Calculated properties

Crystal	Space group	Theory	Calculated least direct gap [eV]	Calculated band gap with spin-orbit coupling [eV]
CsVF6	R-3m	HSE06	5.18	5.06